At the N12 level, NaScBi2O6 [R3, no. 146] (biaxially strained by -3% in the (0001) plane) (remark: doubtful) shows a one-third of the trace of the high-frequency dielectric tensor of 5.973 and a directionally averaged long-wavelength refractive index of 2.444.
According to DFT (PBEsol), zinc-blende BP [F-43m] has a one-third of the trace of the high-frequency dielectric tensor of 9.305, a directionally averaged long-wavelength refractive index of 3.050 and a linear birefringence (e-ray index minus o-ray index) of 0.000. In the lab, BP (F-43m) shows an electronic permittivity of 8.2 (zinc-blende) and a refractive index of 3.34 (at 458 nm, 298 K, Brewster angle).
At the r2SCAN+D3(BJ)-ATM level, Lu2O3 [Pnma, no. 62] shows a one-third of the trace of the high-frequency dielectric tensor of 4.525 and a directionally averaged long-wavelength refractive index of 2.127. When Lu2O3 (Ia-3) is measured, the electronic permittivity is 4 and the refractive index is 1.9349 (at 589 nm).
At the HLE16 level, BaSr3Sb2O [I4mm] shows a one-third of the trace of the high-frequency dielectric tensor of 6.925 and a directionally averaged long-wavelength refractive index of 2.631.
According to DFT (PBEsol), ordered KLiMg0.5Zn0.5Te2 [Cm, no. 8] (remark: doubtful) has a one-third of the trace of the high-frequency dielectric tensor of 5.546 and a directionally averaged long-wavelength refractive index of 2.355.
At the r2SCAN+D4 level, ZnCdInPN4 [Pc, no. 7] (remark: doubtful) shows a one-third of the trace of the high-frequency dielectric tensor of 5.712 and a directionally averaged long-wavelength refractive index of 2.390.
At the DFT (PBEsol) level, TlMgRhI6 [P312, no. 149] (remark: doubtful) shows a one-third of the trace of the high-frequency dielectric tensor of 6.882 and a directionally averaged long-wavelength refractive index of 2.623.
At the HLE16 level, Rb6H4IBr [C2/m] shows a one-third of the trace of the high-frequency dielectric tensor of 2.261 and a directionally averaged long-wavelength refractive index of 1.504.
According to DFT-LDA, Rb2ZrBr6 [Fm-3m, no. 225] has a one-third of the trace of the high-frequency dielectric tensor of 3.582, a directionally averaged long-wavelength refractive index of 1.893 and a linear birefringence (e-ray index minus o-ray index) of 0.000.
At the r2SCAN+D4 level, SiO2 [P6_322, no. 182] ([11-20], [1-100] shear strain component = +3.38%) (remark: doubtful: the cells may differ in a second way, such as a distortion that only some of them made, so their differences needn't come from the stated change) shows a one-third of the trace of the high-frequency dielectric tensor of 2.108. In the lab, unstrained SiO2 (phase not stated) shows an electronic permittivity of 2.3 (square of refractive index).
At the DFT (PBEsol) level, Ca6SnSe2S6 [Fm-3m, no. 225] (remark: doubtful) shows a one-third of the trace of the high-frequency dielectric tensor of 5.429 and a directionally averaged long-wavelength refractive index of 2.330.
At the EV93 level, MgGeN2 [R-3m, no. 166] shows a one-third of the trace of the high-frequency dielectric tensor of 5.978, a directionally averaged long-wavelength refractive index of 2.445 and a linear birefringence (e-ray index minus o-ray index) of -0.197.